First-principles data

- BaGa2SiS6 (010) surface (P1, no. 1), S-terminated, with Ba beneath, from the bulk band edges: HSE06 surface IP 6.23 eV